Simulation summary

β-cobalt tetraborate by r²SCAN+U and HSE06 -> static dielectric constant ε0 9.0
Cr2F6Sr (C2/m) by r²SCAN+U and HSE06 -> static dielectric constant ε0 6.5
CaMgRb2Sb2 (P-4m2) by SOGGA (remark: doubtful) -> static dielectric constant ε0 11.7
Cs2LiAlF6 (P-3m1) by r2SCAN -> static dielectric constant ε0 7.3
magnesium boronitride (P63/m) by LDA -> static dielectric constant ε0 12.0
MgO3V (Cmcm) by r²SCAN+U and HSE06 -> static dielectric constant ε0 6.0
CrSbO5 (C2/c) by r²SCAN+U and HSE06 -> static dielectric constant ε0 12.3
Cu2CdO4 (I41/a) by r2SCAN -> static dielectric constant ε0 13.6